Simulation summary

Task: estimate the r2SCAN result for Sc6GaP2Se3 (space group C2/m).
Answer: energy above hull 49 meV/atom, cohesive energy 5.07 eV/atom, states at Fermi level 0.30 per eV per atom, unenhanced Sommerfeld coefficient 8.5 mJ/(mol K²) and density 4.41 g/cm³